Computed values

We ran r2SCAN meta-GGA on Ge1 N1 Sc4 Si1 in Cmcm, orthorhombic and found that its V/N is 18.2 Å3/atom.
We ran r2SCAN meta-GGA on the (10-11) surface of PdCrO2 in R-3m (ending in half a plane of Pd over O) and found that its surface energy γ is 1.98 J m⁻².
When Ba2 Fe1 La1 O6 in Fm-3m, cubic is calculated with EV93 (remark: not the ground state), the largest single-site spin moment (m_max) is 2.476 μ_B.
We ran r2SCAN meta-GGA on Mo4 Pt2 Rh3 in C2/m, monoclinic and found that its real part of the dielectric function at 633 nm is -6.0 and its imaginary part of the relative permittivity at 633 nm is 39.